{"formula": "CoPtCu3", "sg": "Cm", "xc": "DFT (r2SCAN)", "remark": "another spin order may be lower", "total magnetization [μB per formula unit]": 1.86}
{"formula": "MnIrCoPb", "sg": "F4̄3m", "xc": "MS0", "remark": "another spin order may be lower", "total magnetization [μB per formula unit]": 5.23}
{"formula": "kagome CsTi₃Bi₅", "xc": "DFT (r2SCAN)", "total magnetization [μB per formula unit]": 0.00}
{"formula": "Be3AlV2O8", "sg": "P21/m", "xc": "r²SCAN+U", "remark": "the magnetic order is undecided", "total magnetization [μB per formula unit]": 1.00}
{"formula": "Rb₃NiO₃", "sg": "Amm2", "xc": "DFT (r2SCAN)", "total magnetization [μB per formula unit]": 0.00}
{"formula": "Ag₂NiO₂", "sg": "R3̄m", "xc": "r²SCAN+U", "total magnetization [μB per formula unit]": 0.00}
{"formula": "LuCoSi", "sg": "Pnma", "xc": "DFT (r2SCAN)", "total magnetization [μB per formula unit]": 0.00}
{"formula": "CsGa₃S₅", "sg": "P2₁/c", "xc": "r²SCAN+rVV10", "total magnetization [μB per formula unit]": 0.00}
{"formula": "Ti2CrRu", "sg": "P4/mmm", "xc": "DFT (r2SCAN)", "total magnetization [μB per formula unit]": 1.6}
{"formula": "MgCd₂TeO₆", "sg": "R3", "xc": "HSEsol", "total magnetization [μB per formula unit]": 0.00}
{"formula": "LiLa₂NTe₂", "sg": "Ibam", "xc": "DFT (PBE)", "total magnetization [μB per formula unit]": 0.00}
{"formula": "EuScZn₄", "sg": "Pmmm", "xc": "DFT (r2SCAN)", "remark": "another spin order may be lower", "total magnetization [μB per formula unit]": 7.06}
{"formula": "Fe₂MnPd", "sg": "Fm3̄m", "xc": "DFT (PBEsol)", "remark": "doubtful", "total magnetization [μB per formula unit]": 8.04}
{"formula": "MnGaSn", "sg": "P4/nmm", "xc": "DFT (PBEsol)", "remark": "other calculations of this phase find no net moment", "total magnetization [μB per formula unit]": 2.12}
{"formula": "NaBiNb₂O₇", "sg": "P2₁2₁2₁", "xc": "hybrid DFT (HSE06)", "total magnetization [μB per formula unit]": 0.00}
{"formula": "LaAg2Cd8Tl", "sg": "I41/amd", "xc": "DFT (r2SCAN)", "total magnetization [μB per formula unit]": 0.00}
{"formula": "PtNi₃", "sg": "R3̄m", "xc": "DFT-LDA", "total magnetization [μB per formula unit]": 2.20}
{"formula": "CdCl2-type NiCl₂", "sg": "R3̄m", "xc": "revPBE+D3", "remark": "D3 may have made this false; in its own antiferromagnetic order", "total magnetization [μB per formula unit]": 0.00}
{"formula": "Sr2FeNbO6", "sg": "P21/c", "xc": "r²SCAN+U", "total magnetization [μB per formula unit]": 0.00}
{"formula": "LuMn₂Ge₂", "sg": "I4/mmm", "xc": "DFT (r2SCAN)", "total magnetization [μB per formula unit]": 0.00}
{"formula": "Ta₈W₃Re₅S₂", "sg": "P4mm", "xc": "r²SCAN+rVV10", "total magnetization [μB per formula unit]": 0.00}
{"formula": "Ga4GeSb2Te", "sg": "I-4", "xc": "r²SCAN+rVV10", "total magnetization [μB per formula unit]": 0.00}
{"formula": "Sc₂GeTe₄", "sg": "C2/m", "xc": "r²SCAN+rVV10", "total magnetization [μB per formula unit]": 0.00}
{"formula": "Na2Ni2Si2O7", "sg": "Ama2", "xc": "DFT (r2SCAN)", "remark": "another spin order may be lower", "total magnetization [μB per formula unit]": 4.00}
{"formula": "MnHfCl₆", "sg": "R3̄", "xc": "HISS", "remark": "other calculations of this phase find no net moment", "total magnetization [μB per formula unit]": 5.00}
{"formula": "YMgAg", "sg": "P6̄2m", "xc": "DFT (r2SCAN)", "total magnetization [μB per formula unit]": 0.00}
{"formula": "Ba₇Au₄Zn", "sg": "Cm", "xc": "DFT (r2SCAN)", "total magnetization [μB per formula unit]": 0.15}
{"formula": "IrBeSi", "sg": "P4/nmm", "xc": "DFT (r2SCAN)", "total magnetization [μB per formula unit]": 0.00}
{"formula": "VW₇Se₁₆", "sg": "P6̄m2", "xc": "r²SCAN+rVV10", "remark": "the magnetic order is undecided", "total magnetization [μB per formula unit]": 0.5}
{"formula": "Sr₇CrTi₆Ir₂O₂₄", "sg": "Cm", "xc": "hybrid DFT (HSE06)", "remark": "the magnetic order is undecided", "total magnetization [μB per formula unit]": 2.0}
{"formula": "kesterite-type Cu₂ZnGeS₄", "xc": "r²SCAN+rVV10", "total magnetization [μB per formula unit]": 0.00}
{"formula": "SrMnRhAs₂", "sg": "F222", "xc": "DFT (PBEsol)", "total magnetization [μB per formula unit]": 0.00}